First-principles data

compound	method	remark	valence offset (film less substrate) [eV]	conduction offset (film less substrate) [eV]
P-3m1 HfS2(0001) deposited on Cmc21 Ag2GeS3(100)	r²SCAN+rVV10 with HSE06 band edges	-	-0.791	-0.565
Pnma GeS(100) on C2/c Nb2O5(100)	r²SCAN+rVV10 with HSE06 band edges	-	3.77	1.35
P42/mmc PtS(101) on R-3m CdCN2(01-12)	r²SCAN+rVV10 with HSE06 band edges	-	0.88	-1.15
Pnnm FeP2(001) deposited on R-3 CaPtF6(01-12)	r²SCAN+rVV10 with HSE06 band edges	-	2.76	-0.27
R-3m RbSmO2(10-14) on F-43m AlP(110)	r²SCAN+rVV10 with HSE06 band edges	4f levels left out	-1.80	0.82
F-43m CdSe(110) deposited on R-3m RbLuSe2(10-14)	r²SCAN+rVV10 with HSE06 band edges	-	-0.163	-1.43
P21/c XeF4(10-2) deposited on Pnma LaYO3(100)	r²SCAN+rVV10 with HSE06 band edges	-	-1.74	-3.45
F-43m ZnSe(110) deposited on Pbam Bi2Al4O9(100), fit 2	r²SCAN+rVV10 with HSE06 band edges	-	1.56	0.0412
I4/mmm Rb2HgO2(001) deposited on F-43m ScNiBi(100)	r²SCAN+rVV10 with HSE06 band edges	-	-1.79	1.40